First-principles data

crystal; symmetry; functional; remark; magnetic moment [μB/formula unit]
KCu3Cl4; I-42m; r²SCAN+rVV10; -; 0.00
NH4AlGeO4; Cc; DFT (r2SCAN); -; 0.00
Ga3V3As8; P-6; RPBE; another spin order may be lower; 0.95
Sr3Cr2O8; R-3m; HSEsol; -; 2.00
U3Si2C; P4/mbm; DFT (r2SCAN); -; 0.00
Ba3CaSr2Fe2O12; P-4; hybrid DFT (HSE06); "doubtful; another spin order may be lower"; 8.0
MnGaSi; P4/nmm; DFT (r2SCAN); -; 2.2
Ba3CS; R3m; DFT (r2SCAN); the magnetic order is undecided; 0.01
Mn4InAlB4; Cmmm; DFT (r2SCAN); another spin order may be lower; 6.09
Nb5C4S; R3m; DFT-PBE; -; 0.00
1T-manganese ditelluride; P-3m1; LDA (VWN); -; 2.77
Th2MgZnAs2N2; P-4m2; DFT (r2SCAN); -; 0.00